Calculated properties

formula	space group	functional	result
Cs2ZrP2	Ibam	r2SCAN+rVV10	electron mass (along c) 0.29 m_e; electron mass (along a) 1.4 m_e; electron mass (along b) 1.5 m_e
Fe7GaN2	Fm-3m, no. 225	r2SCAN	volume 10.9 Å³/atom